Computed values

Q: What does HSE12 give for tetragonal HfNbPbTi (P4mm, #99)?
A: The volume of the unit cell is 79.88 Å³, the number of atoms in the cell is 4 and the volume per atom is 19.97 Å³.

Task: estimate the r²SCAN result for monoclinic K3Sb2 (C2/c, #15).
Answer: volume of the unit cell 786.5 Å³ and number of atoms in the cell 20